Computed values

crystal & space group & method & strongest Raman line [cm-1] & strongest Raman line percent of area & strongest Raman line efficiency [×10⁻⁹ per cm per sr] & total Raman efficiency [×10⁻⁹ per cm per sr] & mean electronic permittivity \\
\hline
ordered MgTe$_{0.8}$S$_{0.2}$ & P3m1 & r2SCAN+rVV10 and r2SCAN & 241 & 25 & 63 & 260 & 4.80 \\
La$_6$MgSn$_2$S$_{14}$ & P3 & DFT (r2SCAN) & 343 & 20 & 850 & 4200 & 6.45 \\
Sr$_4$PtO$_6$ & R$\bar{3}$c & DFT (r2SCAN) & 564 & 31 & 300 & 980 & 4.25 \\
NaSiBO4 & P63 & DFT (r2SCAN) & 518 & 19 & 12 & 61 & 2.53 \\
Al$_{10}$Si$_2$O$_{19}$ & Pm & DFT (r2SCAN) & 316 & 13 & 8.0 & 60 & 2.64 \\
silver tetracyanoborate & P$\bar{4}$3m & DFT (r2SCAN) & 87 & 31 & 360 & 1200 & 2.44 \\
Cd$_3$BeS$_4$ & I$\bar{4}$2m & DFT (r2SCAN) & 320 & 32 & 370 & 1100 & 5.43 \\
BaZnPF & P4/nmm & DFT (r2SCAN) & 211 & 26 & 270 & 1100 & 6.39 \\
GaPSeS$_3$ & P1 & DFT (r2SCAN) & 225 & 28 & 1000 & 3600 & 5.47 \\
YScO$_2$Te & P2$_1$/m & DFT (r2SCAN) & 93 & 16 & 200 & 1200 & 6.24 \\
Zn$_4$B$_6$O$_{12}$S & I$\bar{4}$3m & DFT (r2SCAN) & 186 & 40 & 13 & 32 & 3.26 \\
KIO4 & I41/a & DFT (r2SCAN) & 810 & 46 & 320 & 690 & 2.64 \\
Na$_2$CdSnS$_4$ & I$\bar{4}$ & r2SCAN+rVV10 and r2SCAN & 347 & 51 & 580 & 1100 & 4.24 \\
cesium hexafluoroaurate(V) & R$\bar{3}$ & DFT (r2SCAN) & 595 & 37 & 250 & 670 & 2.44 \\
CaY$_2$S$_4$ & Pnma & DFT (r2SCAN) & 315 & 20 & 150 & 730 & 5.54 \\
ordered Hg$_{0.25}$Cd$_{0.75}$Te & I$\bar{4}$2m & r2SCAN+rVV10 and r2SCAN & 122 & 35 & 300 & 850 & 8.69 \\
La2Ti2O7 & P21 & DFT (r2SCAN) & 70 & 11 & 400 & 3500 & 5.17 \\
Ca$_2$HoTaO$_6$ & P2$_1$/c & DFT (r2SCAN) & 794 & 21 & 58 & 280 & 4.08 \\
ordered Cs$_{0.5}$Li$_{0.5}$Cl & P4/nmm & r2SCAN+rVV10 and r2SCAN & 135 & 55 & 17 & 31 & 2.58 \\
strontium yttrate & Cmcm & DFT (r2SCAN) & 361 & 22 & 32 & 150 & 3.82 \\
ZrPtGe & F$\bar{4}$3m & DFT (r2SCAN) & 211 & 96 & 6000 & 6300 & 15.84 \\
ordered ZnTe$_{0.2}$Se$_{0.8}$ & I$\bar{4}$m2 & DFT (r2SCAN) & 235 & 36 & 52 & 150 & 6.75 \\
InSe$_3$ & P1 & r2SCAN+rVV10 and r2SCAN & 207 & 17 & 15000 & 91000 & 8.53 \\
CaMg$_2$Bi$_2$ & P$\bar{3}$m1 & r2SCAN+rVV10 and r2SCAN & 88 & 56 & 3500 & 6300 & 10.77 \\
YAl$_2$N$_3$ & Cmc2$_1$ & DFT (r2SCAN) & 513 & 25 & 89 & 350 & 5.05 \\
calcium monoaluminate-II & - & DFT (r2SCAN) & 520 & 38 & 29 & 77 & 2.81 \\
Ba$_2$Ta$_2$O$_7$ & Cmcm & DFT (r2SCAN) & 799 & 24 & 330 & 1400 & 4.32 \\
Ca$_2$In$_2$O$_5$ & Ima2 & DFT (r2SCAN) & 633 & 37 & 160 & 440 & 3.91 \\